* Sr2In3Sn2 (C2/m): DFT (r2SCAN) resistivity × MFP, worst axis 72.1 ×10⁻¹⁶ Ω m²